Calculated properties

Mn6ScSi6 in P6/mmm, #191
functional: DFT-r2SCAN
total magnetic moment: 0.00 μB per formula unit

Heusler Cu2NiSn
functional: r²SCAN0
total magnetic moment: 0.00 μB per formula unit

TlBi2Te4 in R-3m
functional: r²SCAN+rVV10
total magnetic moment: 0.00 μB per formula unit

InNa2S4Sb in C2, #5
functional: DFT-r2SCAN
total magnetic moment: 0.00 μB per formula unit